With r2SCAN+rVV10, we obtain for RbCr2OSe2 (space group P4/mmm) a formation energy of -1.40 eV/atom.
Calculations on Ca$_{2}$C$_{6}$S (space group #166) with r2SCAN+rVV10 yield a formation energy of -0.60 eV/atom.